Simulation summary

At the r2SCAN + SOC level, K2NiCl6 (Fm-3m) shows a valence-band ΔSO of 0.070 eV, a spin splitting of the valence band of 0.00 meV, a valence-band spin-splitting coefficient α of 0.00 eV Å, a conduction-band spin splitting of 0.00 meV and a k-linear conduction-band spin-splitting coefficient of 0.00 eV Å. At the r2SCAN + SOC level, K2UO4 (I4/mmm) shows a valence-band ΔSO of 1.56 eV, a spin splitting of the valence band of 0.00 meV, a valence-band spin-splitting coefficient α of 0.00 eV Å, a conduction-band spin splitting of 0.00 meV and a k-linear conduction-band spin-splitting coefficient of 0.00 eV Å. At the r2SCAN + SOC level, LiAc3Ti2O9 (P-3m1) shows a valence-band ΔSO of 0.21 eV, a spin splitting of the valence band of 0.00 meV, a valence-band spin-splitting coefficient α of 0.00 eV Å, a conduction-band spin splitting of 0.00 meV and a k-linear conduction-band spin-splitting coefficient of 0.00 eV Å. According to r2SCAN + SOC, LaTeCl (P4/nmm) has a valence-band ΔSO of 0.84 eV, a spin splitting of the valence band of 0.00 meV, a valence-band spin-splitting coefficient α of 0.00 eV Å, a conduction-band spin splitting of 0.00 meV and a k-linear conduction-band spin-splitting coefficient of 0.00 eV Å.